With DFT-r2SCAN, we obtain for PtNiV (Imm2, No. 44) a net moment of 0.00 μB/formula unit.
With r²SCAN+rVV10, we obtain for LiCaAs (P-62m) a net magnetic moment of 0.00 μB/formula unit.
With r²SCAN+rVV10, we obtain for TiOBr2 (Imm2, No. 44) a total spin moment of 0.00 μB per formula unit.
With DFT-r2SCAN, we obtain for Hg3Cu6Sb4S12 (R3, No. 146) a total magnetic moment per formula unit of 0.00 μB.